Calculated properties

With GGA-PBE, we obtain for L12 YPt3 (Pm-3m) a conventional cell volume (Z = 1) of 70.08 Å³ and a volume per atom of 17.52 Å³. With r2SCAN meta-GGA, we obtain for orthorhombic BaSbO₂Cl (Cmcm, orthorhombic) a conventional cell volume of 421.2 Å³ and a number of atoms in the cell of 20. Calculations on trigonal AgCuIn (P3m1, trigonal) with MACE-MPA-0 (machine-learned potential) yield a conventional cell volume of 52.88 Å³ and a number of formula units Z of 1. Calculations on tetragonal PtAu₈ (I4/mmm, tetragonal) with HSE06 hybrid DFT yield a conventional cell volume of 310.6 Å³ and a number of formula units Z of 2. Calculations on Ni3Ti-type TiPt₃ with GGA-PBEsol yield a conventional cell volume of 237.0 Å³ and a number of atoms in the cell of 16. Calculations on tetragonal ordered Ba₀.₅Sr₀.₅TiO₃ (P4mm, tetragonal) with rSCAN yield a conventional cell volume of 123.8 Å³ and a number of atoms in the cell of 10. Calculations on L21-TiNi₂Al with DFT-LDA yield a conventional cell volume (Z = 4) of 191.9 Å³. Calculations on Sc4(SO3)(SO4)5 (P1) with r2SCAN meta-GGA yield a conventional cell volume (33 atoms) of 498.0 Å³. With HSE06 hybrid DFT, we obtain for cubic BaCd₁₅O₁₆ (Im3̄m, cubic) a conventional cell volume of 863.4 Å³ and a number of formula units Z of 2. Calculations on rhombohedral CsZn₄P₃ (R3̄m, rhombohedral) with PET-OMat-S+D3(BJ) (machine-learned potential) yield a conventional cell volume (hexagonal axes, Z = 3) of 502.0 Å³. Calculations on tetragonal Mg₂ZnO₃ (I4/mmm, tetragonal) with GGA-PBEsol yield a conventional cell volume of 113.8 Å³ and a number of formula units Z of 2. Calculations on hexagonal CoNi₂InSb (P6̄m2, hexagonal) with GGA-PBEsol yield a conventional cell volume (Z = 1) of 75.40 Å³ and a volume per atom of 15.08 Å³.